Simulation summary

compound; symmetry; theory; result
Fe6CoPt; R-3m, No. 166; r²SCAN; "volume of the unit cell (hexagonal axes) 293.5 Å³; number of atoms in the cell 24; volume per atom 12.23 Å³"
Au2AgZn; Cmmm, No. 65; HSE; cell volume (Z = 2) 134.6 Å³
Mg6SbAs3; Cm; optB88-vdW; "unit cell volume 461.9 Å³; number of formula units Z 2"
Ru2Ni; P-62m, No. 189; r²SCAN+rVV10; "unit-cell volume 74.98 Å³; number of formula units Z 2"
tetragonal AgInSe2; -; BEEF-vdW; "conventional cell volume 477.8 Å³; number of formula units Z 4"
Hf2TiNb2N5; I4mm, No. 107; GGA-PBE; "unit cell volume 219.4 Å³; number of atoms in the cell 20"
FeAg7; I4/mmm, No. 139; GGA-PBEsol; "conventional cell volume (Z = 2) 258.8 Å³; volume per atom 16.17 Å³"
Sn2S2TeSe; Pmc21; r²SCAN+D3(BJ); "volume of the unit cell 318.1 Å³; number of atoms in the cell 12"
Ni2Cu3Al3; P-62m, No. 189; r²SCAN; "unit cell volume 98.49 Å³; number of formula units Z 1"
SrLaCuRuO6; Pc; r²SCAN+U; "conventional cell volume (Z = 2) 246.6 Å³; volume per atom 12.33 Å³"
Ba2TiNbO6; P4/mmm; GGA-PBE; "conventional cell volume (Z = 1) 135.3 Å³; volume per atom 13.53 Å³"
MgZr3Pt2PdAl2; Amm2; r²SCAN; "conventional cell volume 326.3 Å³; number of formula units Z 2"
YNbO4; I41/amd; GGA-PBEsol; "unit cell volume 344.9 Å³; number of atoms in the cell 24"
Hf2TiGeC4; P3m1, No. 156; optB88-vdW; "unit-cell volume 114.6 Å³; number of formula units Z 1; volume per atom 14.33 Å³"
Hf2S; P6_3/mmc, No. 194; HSE; "unit cell volume 116.3 Å³; number of atoms in the cell 6"
Ni2Ag4Cu3Sn3; P3m1, No. 156; r²SCAN; unit cell volume (Z = 1) 191.6 Å³
Cd6S5Se; C222, No. 21; GGA-PBEsol; "conventional cell volume (24 atoms) 605.8 Å³; volume per atom 25.24 Å³"
ScNbB4; Immm; r²SCAN; "volume of the unit cell (12 atoms) 113.5 Å³; volume per atom 9.460 Å³"
SrCa3Si2O8; P-3m1, No. 164; r²SCAN; "unit cell volume 203.4 Å³; number of formula units Z 1"
Sr2CdBiSb; Cmc21; r²SCAN; "conventional cell volume (20 atoms) 695.3 Å³; volume per atom 34.77 Å³"
spherocobaltite (CoCO3); -; LAK; unit cell volume (hexagonal axes, 30 atoms) 285.9 Å³
HgCdSSe; Pmm2, No. 25; SevenNet-0 (machine-learned potential); "unit cell volume 114.1 Å³; number of atoms in the cell 4; volume per atom 28.53 Å³"
CdHgZn2Se4; Cm, No. 8; PET-OMAD-S (machine-learned potential); "volume of the conventional unit cell 405.0 Å³; number of formula units Z 2; volume per atom 25.31 Å³"
BaSrAgCuO4; Pmmm; r²SCAN; "cell volume 119.8 Å³; number of formula units Z 1"